With r2SCAN meta-GGA, we obtain for B₂VZr (No. 38) a L* of 76, a color coordinate a* of 1, a b* coordinate in CIELAB colour space of 3 and a colour coordinate C* (CIELAB) of 4.

Calculations on YRuRhP2 (I-4m2) with r2SCAN meta-GGA yield a ħω_p of 4.42 eV, a Fermi-surface rms average of vF of 5.63 ×10⁵ m/s, a ρλ of 14.8 ×10⁻¹⁶ Ω m², a smallest intraband plasma frequency of 3.77 eV, a maximum plasma energy ħω_p of 5.50 eV and a product of bulk resistivity and mean free path (ρ0λ) along the optimal axis of 10.4 ×10⁻¹⁶ Ω m².